Simulation summary

TiGaGe (space group Cmcm)
functional: DFT-r2SCAN
cell volume: 189.8 Å³
number of formula units Z: 4

RbBeAmF$_{6}$ (space group P2$_{1}$/m, monoclinic)
functional: DFT-r2SCAN
cell volume (Z = 2): 265.5 Å³
volume per atom: 14.75 Å³

Nb$_{6}$ON$_{5}$ (space group I4/mmm, tetragonal)
functional: rMS-RPBEl
cell volume (Z = 2): 305.3 Å³

Bi2FeAlO6 (space group R3)
functional: MACE-MPA-0 (machine-learned potential)
cell volume (hexagonal axes): 370.7 Å³
number of formula units Z: 3

ordered NaBr$_{0.5}$I$_{0.5}$ (space group P4/mmm, tetragonal)
functional: DFT-r2SCAN
cell volume (4 atoms): 120.6 Å³

Rb$_{4}$Sn$_{9}$ (space group I4mm, tetragonal)
functional: DFT-PBE
cell volume: 1127 Å³
number of atoms in the cell: 26

BAl$_{3}$As$_{4}$ (space group Amm2, orthorhombic)
functional: PET-OMat-S+D3(BJ) (machine-learned potential)
cell volume: 326.8 Å³
number of atoms in the cell: 16

orthorhombic BeSiN2 (space group Pna21)
functional: r2SCAN+rVV10
cell volume: 133.0 Å³
number of formula units Z: 4

alpha-LiGaO$_{2}$
functional: DFT-PBEsol
cell volume (hexagonal axes): 106.3 Å³
number of formula units Z: 3
volume per atom: 8.855 Å³

Cd3ZnSe3Te (space group Cm)
functional: DFT-PBEsol
cell volume (16 atoms): 448.2 Å³

Li$_{4}$IrO$_{5}$ (space group I4/m, tetragonal)
functional: DFT-PBEsol
cell volume: 170.2 Å³
number of formula units Z: 2

Sr$_{2}$SI$_{2}$ (space group C2/m, monoclinic)
functional: PET-OMAD-S+D3(BJ) (machine-learned potential)
cell volume (10 atoms): 335.8 Å³
volume per atom: 33.58 Å³

Y2Ni2Ga3 (space group C2/m)
functional: PET-OMat-S (machine-learned potential)
cell volume: 248.6 Å³
number of formula units Z: 2

Li$_{2}$Tl (space group Cmcm, orthorhombic)
functional: DFT-r2SCAN
cell volume (Z = 4): 227.0 Å³

Cs2Ge2IBr5 (space group Pm)
functional: r2SCAN+rVV10
cell volume: 362.0 Å³
number of atoms in the cell: 10
volume per atom: 36.20 Å³

Sr$_{2}$YBiSe$_{5}$ (space group C2/m, monoclinic)
functional: DFT-r2SCAN
cell volume: 1144 Å³
number of formula units Z: 4

EuTiSiO$_{5}$ (space group C2/c, monoclinic)
functional: DFT-r2SCAN
cell volume (32 atoms): 385.3 Å³
volume per atom: 12.04 Å³

La$_{4}$Ga$_{2}$O$_{9}$ cuspidine
functional: r2SCANh
cell volume (60 atoms): 975.6 Å³

Ca$_{5}$(BO$_{3}$)$_{3}$F (space group Cm, monoclinic)
functional: DFT-PBE
cell volume (Z = 2): 465.5 Å³

Ag4Ga4Se7Te (space group P3m1)
functional: rev-vdW-DF2
cell volume: 413.0 Å³
number of formula units Z: 1

rock-salt PbSe (space group Fm-3m)
functional: r2SCAN+SOC
cell volume (8 atoms): 234.3 Å³

NdAlGe (space group I4$_{1}$md, tetragonal)
functional: SevenNet-l3i5 (machine-learned potential)
cell volume: 269.7 Å³
number of formula units Z: 4
volume per atom: 22.47 Å³

Ba$_{3}$In$_{2}$O$_{4}$S$_{2}$ (space group Amm2, orthorhombic)
functional: r2SCAN+rVV10
cell volume: 492.6 Å³
number of formula units Z: 2

MgSn3N4 (space group Pm-3m)
functional: vdW-DF-cx
cell volume: 105.4 Å³
number of atoms in the cell: 8